{"compound": "KCuGa2Cl8", "space_group": "P-3", "method": "r²SCAN+rVV10", "electron density-of-states effective mass [m_0]": 0.48, "300 K effective density of conduction-band states N_C [cm^-3]": 8.4e+18, "ΔE to next CB [eV]": 0.82, "hole mass [m_0]": 29, "hole DOS effective mass [m_0]": 29, "effective density of states at the valence band edge at 300 K [cm^-3]": 3.9e+21}